DFT results

r²SCAN gives CaLaMg2Co (space group P4/mmm) a nearest-neighbour bond length d(La–Co) of 2.48 angstrom, a nearest-neighbour bond length d(Mg–Co) of 2.62 angstrom and a nearest-neighbour bond length d(Ca–Mg) of 3.61 angstrom.
r²SCAN predicts that BiTiRuO6 (space group P312) has a nearest-neighbour bond length d(Ru–O) of 1.95 angstrom, a nearest-neighbour bond length d(Ti–O) of 1.96 angstrom and a nearest-neighbour bond length d(Bi–O) of 2.36 angstrom.